Computed values

NaCa2TcO5 in Immm, No. 71 was studied in r²SCAN, where its energy above hull equals 75 meV/atom, its cohesive energy equals 5.23 eV/atom, its states at Fermi level equals 0.25 per eV per atom, its unenhanced Sommerfeld coefficient equals 5.40 mJ/(mol K²) and its density equals 3.88 g/cm³.
Within r²SCAN, Ag2Al7 in P-31m, No. 162 is found to have an energy above hull of 30 meV/atom, a cohesive energy of 3.42 eV/atom, a states at Fermi level of 0.36 per eV per atom, an unenhanced Sommerfeld coefficient of 7.74 mJ/(mol K²) and a density of 4.59 g/cm³.
Within PET-OMAD-S (machine-learned potential), PdCu2Al in P4/mmm, No. 123 is found to have a lowest optical phonon at the zone centre (negative if imaginary) of 140.4 cm⁻¹, a mean linear thermal expansion coefficient at 300 K of 12.17 10⁻⁶/K, a mean Grüneisen parameter at 300 K of 1.834, a heat capacity at constant pressure at 300 K of 95.20 J/(mol K) and an entropy at 298.15 K of 127.28 J/(mol K).
Within r2SCAN+rVV10, 1T-SnSe2 in P-3m1 is found to have a vibrational entropy (50 K) of 15.6 J/(mol K), a vibrational entropy (100 K) of 43.8 J/(mol K), a vibrational entropy (200 K) of 87.0 J/(mol K), a vibrational entropy (298 K) of 114.9 J/(mol K), a vibrational entropy (600 K) of 166.2 J/(mol K) and a vibrational entropy (1000 K) of 204.0 J/(mol K). In experiments on SnSe2 (P-3m1), the standard entropy is 118 J/(mol K) (298 K).
Heusler TaCo2Al was studied in PBEsol+DMFT, where its electronic heat capacity coefficient γ equals 19.984 mJ/(mol K²).
Within r²SCAN, Au4SiSb in P-1, No. 2 is found to have an energy above hull of 24 meV/atom, a cohesive energy of 3.49 eV/atom, a states at Fermi level of 0.27 per eV per atom, an unenhanced Sommerfeld coefficient of 3.84 mJ/(mol K²), a density of 12.74 g/cm³ and a formation energy with spin-orbit coupling of -0.013 eV/atom.
Within PBEsol+DMFT, the (010) surface of BaPd2SnSb in P21/m (4.7 Å film) is found to have an electronic heat capacity coefficient γ of 9.315 mJ/(mol K²).
Within r²SCAN, Ca3NbN3 in Cmcm is found to have a vibrational entropy (50 K) of 7.7 J/(mol K), a vibrational entropy (100 K) of 37.1 J/(mol K), a vibrational entropy (200 K) of 104.3 J/(mol K), a vibrational entropy (298 K) of 157.5 J/(mol K), a vibrational entropy (600 K) of 267.4 J/(mol K) and a vibrational entropy (1000 K) of 353.5 J/(mol K).
CrFeSi2 in P2_1, No. 4 was studied in r2SCAN, quasi-harmonic to first order, at constant pressure, with the electrons' part, if any, where its heat capacity at constant pressure at 300 K by r2SCAN equals 87.6 J/(mol K).
Within r²SCAN, NbAs in I41md is found to have a specific heat at 300 K of 0.277 J/(g K) and an electrons part of heat capacity of 0.2 J/(mol K).
Within PBEsol+DMFT, TiAl2(010) in Pmmn, No. 59 (3.7 Å film) is found to have an electronic heat capacity coefficient γ of 12.570 mJ/(mol K²).
Within r2SCAN+U, Mn3WO6 in R-3, No. 148 is found to have an isochoric heat capacity (50 K) of 34 J/(mol K), an isochoric heat capacity (100 K) of 92 J/(mol K), an isochoric heat capacity (200 K) of 165 J/(mol K), an isochoric heat capacity (298 K) of 199 J/(mol K), an isochoric heat capacity (600 K) of 234 J/(mol K) and an isochoric heat capacity (1000 K) of 244 J/(mol K).
Y5Pd4Cu in P4/mmm, No. 123 was studied in r²SCAN, where its energy above hull equals 36 meV/atom, its cohesive energy equals 4.84 eV/atom, its states at Fermi level equals 0.61 per eV per atom, its unenhanced Sommerfeld coefficient equals 14.4 mJ/(mol K²) and its density equals 7.28 g/cm³.
Within r²SCAN, ScAg4 in I4/mmm, No. 139 is found to have an energy above hull of 48 meV/atom, a cohesive energy of 3.24 eV/atom, a states at Fermi level of 0.30 per eV per atom, an unenhanced Sommerfeld coefficient of 3.50 mJ/(mol K²) and a density of 8.69 g/cm³.
La2Pd2AsPO2 in P4mm, No. 99 was studied in r²SCAN, where its isochoric heat capacity (50 K) equals 58.4 J/(mol K), its isochoric heat capacity (100 K) equals 114.4 J/(mol K), its isochoric heat capacity (200 K) equals 164.8 J/(mol K), its isochoric heat capacity (298 K) equals 181.6 J/(mol K), its isochoric heat capacity (600 K) equals 194.4 J/(mol K) and its isochoric heat capacity (1000 K) equals 197.6 J/(mol K).
Within r²SCAN, Ni-B metallic glass (19 at.% B, balance Ni) (remark: a learned potential made the glass) is found to have a vibrational entropy at 300 K of 3.10 k_B per atom and a zero-point energy of 47.6 meV/atom.
TlCuZrS3 in Cmcm, No. 63 was studied in r²SCAN, where its isochoric heat capacity (50 K) equals 51.0 J/(mol K), its isochoric heat capacity (100 K) equals 91.2 J/(mol K), its isochoric heat capacity (200 K) equals 127.8 J/(mol K), its isochoric heat capacity (298 K) equals 139.2 J/(mol K), its isochoric heat capacity (600 K) equals 147.0 J/(mol K) and its isochoric heat capacity (1000 K) equals 148.8 J/(mol K).
CsVBr6 in C2/m, No. 12 (on the lattice of CsVCl6) was studied in PBEsol+DMFT, where its electronic heat capacity coefficient γ equals 1.984 mJ/(mol K²).
Within r2SCAN+rVV10, amorphous gallium zinc magnesium oxide (Zn/(Ga+Zn+Mg) = 0.32, Mg/(Ga+Zn+Mg) = 0.05) (remark: a learned potential made the glass) is found to have a vibrational entropy at 300 K of 2.47 k_B per atom and a zero-point energy of 67.5 meV/atom.
LaBiO3 in R3c, No. 161 was studied in a learned potential, harmonic, at constant volume, without any electrons' part, on a structure that the potential relaxed and DFT didn't, where its harmonic heat capacity at 298 K by a learned potential equals 106.5 J/(mol K).
Cs3Tb2US6 in C2/m, No. 12 was studied in r2SCAN+rVV10, where its energy above hull equals 6 meV/atom, its states at Fermi level equals 0.14 per eV per atom, its unenhanced Sommerfeld coefficient equals 4.0 mJ/(mol K²), its density equals 5.40 g/cm³, its net moment without 4f moments equals 3 μB per formula unit and its formation energy with spin-orbit coupling equals -2.012 eV/atom.
VFeSb in P6_3/mmc, No. 194 was studied in PBEsol+DMFT, where its electronic heat capacity coefficient γ equals 18.486 mJ/(mol K²).
amorphous B50Y32Al18 oxide was studied in r2SCAN+rVV10 (remark: a learned potential made the glass), where its vibrational entropy at 300 K equals 1.86 k_B per atom and its zero-point energy equals 101 meV/atom.
Within r²SCAN, Sr2Ag3Ga in Pmm2, No. 25 is found to have an energy above hull of 49 meV/atom, a cohesive energy of 2.82 eV/atom, a states at Fermi level of 0.70 per eV per atom, an unenhanced Sommerfeld coefficient of 9.90 mJ/(mol K²) and a density of 6.00 g/cm³.
K2BH4 in P21/m was studied in r2SCAN+rVV10, where its energy above hull equals 33 meV/atom, its cohesive energy equals 2.86 eV/atom, its states at Fermi level equals 0.12 per eV per atom, its unenhanced Sommerfeld coefficient equals 2.03 mJ/(mol K²) and its density equals 1.07 g/cm³.
Within r²SCAN, CaNi3As2 in C2/m, No. 12 is found to have an energy above hull of 41 meV/atom, a cohesive energy of 4.22 eV/atom, a states at Fermi level of 0.63 per eV per atom, an unenhanced Sommerfeld coefficient of 8.94 mJ/(mol K²) and a density of 6.58 g/cm³.
Within r²SCAN, TaMnGaC in P6_3mc, No. 186 is found to have an energy above hull of 141 meV/atom, a cohesive energy of 5.73 eV/atom, a states at Fermi level of 0.21 per eV per atom, an unenhanced Sommerfeld coefficient of 2.00 mJ/(mol K²), a density of 9.96 g/cm³ and a formation energy with spin-orbit coupling of -0.320 eV/atom.
Within r²SCAN, BiAlAsO6 in P-31c is found to have an energy above hull of 74 meV/atom, a cohesive energy of 4.67 eV/atom, a states at Fermi level of 0.22 per eV per atom, an unenhanced Sommerfeld coefficient of 4.59 mJ/(mol K²), a density of 6.81 g/cm³ and a formation energy with spin-orbit coupling of -1.741 eV/atom.
Na2Co(SeO4)2·2H2O in P-1, No. 2 was studied in r2SCAN+U, where its isochoric heat capacity (50 K) equals 61 J/(mol K), its isochoric heat capacity (100 K) equals 144 J/(mol K), its isochoric heat capacity (200 K) equals 247 J/(mol K), its isochoric heat capacity (298 K) equals 306 J/(mol K), its isochoric heat capacity (600 K) equals 388 J/(mol K) and its isochoric heat capacity (1000 K) equals 424 J/(mol K).
Within r2SCAN+rVV10, TaS4I in C2/c, No. 15 is found to have an energy above hull of 32 meV/atom, a cohesive energy of 4.29 eV/atom, a states at Fermi level of 0.08 per eV per atom, an unenhanced Sommerfeld coefficient of 1.14 mJ/(mol K²), a density of 4.70 g/cm³ and a formation energy with spin-orbit coupling of -0.606 eV/atom.
PuPt in Cmcm, No. 63 was studied in r²SCAN, where its energy above hull equals 0.0 meV/atom, its cohesive energy equals 5.52 eV/atom, its states at Fermi level equals 0.85 per eV per atom, its unenhanced Sommerfeld coefficient equals 4.02 mJ/(mol K²), its density equals 15.74 g/cm³ and its formation energy with spin-orbit coupling equals -1.016 eV/atom.
Within r²SCAN, FeTeS in Pmn2_1, No. 31 is found to have an isochoric heat capacity (50 K) of 10.2 J/(mol K), an isochoric heat capacity (100 K) of 33.6 J/(mol K), an isochoric heat capacity (200 K) of 58.8 J/(mol K), an isochoric heat capacity (298 K) of 66.6 J/(mol K), an isochoric heat capacity (600 K) of 72.6 J/(mol K) and an isochoric heat capacity (1000 K) of 74.1 J/(mol K).